formula & symmetry & functional & result \\
\hline
Cu3Ag2Al2 & C2/m & r2SCAN meta-GGA & mean Bader basin volume (Cu) 13.9 Å³; mean Bader basin volume (Ag) 18.6 Å³; mean Bader basin volume (Al) 9.3 Å³ \\
Pd6Ag2Au & Fmmm & r2SCAN meta-GGA & mean Bader basin volume (Pd) 15.5 Å³; mean Bader basin volume (Ag) 15.1 Å³; mean Bader basin volume (Au) 17.8 Å³ \\